Calculated properties

PBEsol gives the (001) surface of RbReO4 (I41/a) (13.0 Å film) a surface ionization energy of 7.54 eV.